According to r2SCAN+D4, orthorhombic HgMoO4 in Pmn2_1, orthorhombic has a total spin moment of 0.00 μB per formula unit.
According to r2SCAN meta-GGA, rhombohedral Cr6GaAs in R-3, rhombohedral has a total magnetic moment per formula unit of 0.00 μB.
At the PBEsol+SOC level, FePSe4 in C2/m (remark: another spin order may be lower) shows a magnetic moment of 0.98 μB/formula unit.
According to r2SCAN meta-GGA, tetragonal KAgCl2F in P4/mmm, tetragonal has a net magnetic moment of 0.00 μB per formula unit.
At the r2SCAN+rVV10 level, 2H-LiNbSe2 shows a total spin moment per formula unit of 0.00 μB.
According to r2SCAN meta-GGA, tetragonal Mn5In2Si in I4/mmm, tetragonal (remark: the magnetic order is undecided) has a net moment of 3.05 μB/formula unit.
At the r2SCAN+U level, olivine MnFeSiO4 shows a total magnetic moment of 0.00 μB/formula unit.
According to r2SCAN meta-GGA, tetragonal Tl2HgSiS4 in I-42m, tetragonal has a net moment of 0.00 μB/formula unit.
At the DFT-LDA level, trigonal ReNbTe4 in P3m1, trigonal (remark: another spin order may be lower) shows a magnetic moment of 0.75 μB per formula unit.
At the r2SCAN meta-GGA level, triclinic Gd4NiHf2O12 in P-1, triclinic shows a magnetic moment of 0.00 μB per formula unit.
At the r2SCAN+rVV10 level, Tl5In(PO4)2 in P1 shows a net moment of 0.00 μB/formula unit.
At the r2SCAN meta-GGA level, Pt5Ga in P-62m shows a total spin moment of 0.00 μB/formula unit.